DFT results

Formula & Space group & experiment & Method & Result \\
\hline
Ag2MgSiSe4 & #121 & - & r2SCAN+rVV10, harmonic, at constant volume & harmonic heat capacity at 298 K by r2SCAN 185.6 J/(mol K) \\
TiCo2Al2 & #160 & - & PBEsol+DMFT & electronic heat capacity coefficient γ 24.495 mJ/(mol K²) \\
TiNbB2 & #38 & - & r²SCAN & energy above hull 0.0 meV/atom; cohesive energy 6.75 eV/atom; states at Fermi level 0.40 per eV per atom; unenhanced Sommerfeld coefficient 3.76 mJ/(mol K²); density 6.13 g/cm³ \\
trinickel silicide (Ni3Si) & #139 & Ni3Si (Cu3Au type, Pm-3m): density 7.905 g/cm³ & r²SCAN & energy above hull 47 meV/atom; cohesive energy 5.05 eV/atom; states at Fermi level 0.50 per eV per atom; unenhanced Sommerfeld coefficient 4.72 mJ/(mol K²); density 8.12 g/cm³ \\